First-principles data

According to SevenNet-l3i5 (machine-learned potential), scheelite-type LuVO4 (I41/a) has a unit cell volume (Z = 4) of 277.9 Å³ and a volume per atom of 11.58 Å³.
At the r²SCAN level, PbTiO3 (Amm2) shows a cell volume V of 125.7 Å³ and a number of formula units Z of 2.
At the GGA-PBEsol level, Mn2V2O7 (C2/m, #12) (remark: doubtful: this method may have relaxed the cell to another structure than the given one) shows a cell volume V (Z = 2) of 264.4 Å³.
At the MACE-MPA-0 (machine-learned potential) level, Fe (Fm-3m, #225) shows a cell volume (4 atoms) of 41.18 Å³.